Calculated properties

r²SCAN gives CaYIr [C2/m] a plasma frequency of 2.97 eV, a rms Fermi velocity of 3.80 ×10⁵ m/s, a resistivity times mean free path of 23.0 ×10⁻¹⁶ Ω m², a lowest plasma frequency of 2.62 eV, a highest plasma frequency of 3.45 eV and a resistivity times mean free path along best axis of 18.4 ×10⁻¹⁶ Ω m².

TM gives half-Heusler CoMnTe a volume of 15.9 Å³ per atom.